Q: What does DFT (r2SCAN) give for Rh5Pb intermetallic (space group R32)?
A: The unit cell volume (hexagonal axes) is 272.4 Å³ and the number of formula units Z is 3.

Q: What does DFT (r2SCAN) give for the zirconium rhodium silicide ZrRh3Si2 (space group C2/m)?
A: The conventional cell volume (Z = 6) is 542.9 Å³ and the volume per atom is 15.08 Å³.

Task: estimate the r²SCAN+D4 result for NSF (space group Cm).
Answer: unit cell volume (30 atoms) 594.0 Å³

Task: estimate the DFT (r2SCAN) result for WPt2 intermetallic (space group Cmcm).
Answer: unit cell volume 182.5 Å³, number of atoms in the cell 12 and volume per atom 15.21 Å³